Compound & Symmetry & Theory & Result & experiment \\
\hline
tellurite (TeO$_2$) & - & r2SCAN+rVV10 & E_above_hull 9 meV atom⁻¹; energy of cohesion 3.85 eV atom⁻¹; volumetric mass density 5.78 g/cm^3; formation energy with SOC -1.093 eV atom⁻¹ & density 5.91 g/cm³ (tellurite), formation enthalpy -323 kJ/mol (orthorhombic); TeO2 (P41212): cohesive energy 241.8 kcal/mol, or 3.495 eV per atom \\
USe2Br2 & P-1 & r2SCAN+rVV10 & E_above_hull 0.0 meV atom⁻¹; energy of cohesion 4.19 eV atom⁻¹; volumetric mass density 5.93 g/cm^3; formation energy with SOC -1.307 eV atom⁻¹ & - \\
rhombohedral Na$_4$In$_3$AsS$_8$ & R-3m, rhombohedral & r2SCAN & E_above_hull 35 meV atom⁻¹; energy of cohesion 3.35 eV atom⁻¹; volumetric mass density 3.83 g/cm^3 & - \\
(O2)Bi2F6 & Cmce & r2SCAN+rVV10 & E_above_hull 107 meV atom⁻¹; energy of cohesion 3.65 eV atom⁻¹; volumetric mass density 6.20 g/cm^3; formation energy with SOC -1.934 eV atom⁻¹ & - \\
ullmannite-type IrSbSe & P2$_1$3, cubic & r2SCAN & E_above_hull 0.0 meV atom⁻¹; energy of cohesion 4.61 eV atom⁻¹; volumetric mass density 10.8 g/cm^3; formation energy with SOC -0.531 eV atom⁻¹ & density 11.04 g/cm³ (pyrite type, 298 K, ordered, X-ray density) \\
CuAu-I GaAlAs$_2$ & - & r2SCAN & E_above_hull 4 meV atom⁻¹; energy of cohesion 3.58 eV atom⁻¹; volumetric mass density 4.48 g/cm^3 & - \\
monoclinic Mn$_3$Cr$_3$O$_8$ & C2/m, monoclinic & r2SCAN+U & E_above_hull 10 meV atom⁻¹; volumetric mass density 4.90 g/cm^3 & - \\
triclinic PoS & P1, triclinic & r2SCAN+rVV10 & E_above_hull 7 meV atom⁻¹; energy of cohesion 2.77 eV atom⁻¹; volumetric mass density 6.90 g/cm^3; formation energy with SOC 0.006 eV atom⁻¹ & - \\
tetragonal BiFeO$_3$ & - & r2SCAN+U & E_above_hull 19 meV atom⁻¹; volumetric mass density 7.83 g/cm^3; formation energy with SOC -1.423 eV atom⁻¹ & BiFeO3 (R3c): density 8.37 g/cm³ \\
orthorhombic Cd$_4$PoSe$_3$ & Pmm2, orthorhombic & r2SCAN+rVV10 & E_above_hull 17 meV atom⁻¹; energy of cohesion 2.59 eV atom⁻¹; volumetric mass density 6.10 g/cm^3; formation energy with SOC -0.578 eV atom⁻¹ & - \\
monoclinic C$_{21}$H$_{15}$FO & C2, monoclinic & r2SCAN+rVV10 & E_above_hull 203 meV atom⁻¹; energy of cohesion 5.36 eV atom⁻¹; volumetric mass density 1.37 g/cm^3 & - \\
Li4ScSbO6 & C2 & r2SCAN & E_above_hull 8 meV atom⁻¹; energy of cohesion 4.92 eV atom⁻¹; volumetric mass density 4.13 g/cm^3; formation energy with SOC -2.419 eV atom⁻¹ & - \\
hexagonal CsNaSeO$_4$ & P6$_3$, hexagonal & r2SCAN & E_above_hull 20 meV atom⁻¹; energy of cohesion 3.74 eV atom⁻¹; volumetric mass density 3.47 g/cm^3 & - \\
triclinic C$_9$H$_{12}$Cl$_2$N$_4$ & P-1, triclinic & r2SCAN+rVV10 & E_above_hull 218 meV atom⁻¹; energy of cohesion 4.59 eV atom⁻¹; volumetric mass density 1.55 g/cm^3 & - \\
trigonal LaRhIrO$_6$ & P-31c, trigonal & r2SCAN & E_above_hull 47 meV atom⁻¹; energy of cohesion 5.41 eV atom⁻¹; volumetric mass density 7.24 g/cm^3; formation energy with SOC -1.695 eV atom⁻¹ & - \\
Hf7ZrO16 & P1 & r2SCAN & E_above_hull 20 meV atom⁻¹; energy of cohesion 7.76 eV atom⁻¹; volumetric mass density 9.90 g/cm^3; formation energy with SOC -3.770 eV atom⁻¹; cohesive energy with SOC 7.65 eV atom⁻¹ & - \\